First-principles data

crystal, symmetry, method, conventional cell volume [Å³], number of formula units Z
ScMn2Ga, Pmmn, DFT (r2SCAN), 127.9, 2
Ca2BiF, P21/c, DFT (r2SCAN), 421.3, 4